DFT results

We ran r²SCAN on NaV5S8 [Cm] and found that its convex hull distance ΔE_hull is 14 meV per atom, its cohesive energy per atom is 4.68 eV per atom and its density ρ is 3.53 g cm⁻³.
We ran SevenNet-0 (machine-learned potential) on HfZrMoAu [P4mm] (remark: doubtful: it relaxed to a cell whose proportions differ from the given one's by over 8%) and found that its elastic constant C44 is 21.89 GPa, its Poisson's ratio (Voigt–Reuss–Hill average) is 0.427, its longitudinal wave speed cL in a polycrystal is 4.032 km/s, its transverse acoustic velocity vT in polycrystalline form is 1.436 km/s and its Debye temperature ΘD from the average sound velocity is 180.4 K.
We ran HSE06 on Rh2CoBi [I4/mmm] (remark: doubtful: it relaxed to a cell whose proportions differ from the given one's by over 8%) and found that its total magnetic moment per atom is 0.67 μB per atom.
When SrCeAg2F8 [Pmmm] is calculated with r²SCAN, the average Bader volume of Ag is 19.1 Å³, the average Bader volume of Sr is 16.5 Å³, the average Bader volume of Ce is 15.1 Å³ and the average Bader volume of F is 14.2 Å³.
We ran r²SCAN on Ta3Si2 [P4/mbm] and found that its width of the hyperbolic frequency range is 0.00 eV and its mean imaginary dielectric constant ε₂ due to interband transitions at wavelengths of 800 to 2500 nm is 38.
When Ge2MoN4 [P63/mmc] is calculated with r²SCANh, the E_form is -0.35 eV per atom.
When Y6AsTe3Se2 [C2/m] is calculated with r²SCAN+rVV10, the elastic shear modulus is 40.3 GPa, the E is 102 GPa, the transverse contraction ratio is 0.27, the density ρ is 6.01 g cm⁻³, the bulk modulus B is 74.0 GPa and the universal anisotropy index (5G_V/GR + KV/KR − 6) is 1.7.
When Sr2Pd4AlGe3 [P-4m2] is calculated with r²SCAN (remark: metallic, and in good metals electrons carry most of the heat), the ratio of bulk modulus to shear modulus is 2.87, the vl is 4.35 km/s, the sound velocity vT (shear mode) is 2.12 km/s, the vm is 2.39 km/s, the θD is 263 K and the κ_min is 0.66 W/mK.